Simulation summary

Q: What does PBEsol+DMFT give for Nb₆MnAl in Pm3̄?
A: The electronic specific heat coefficient is 13.752 mJ/(mol K²).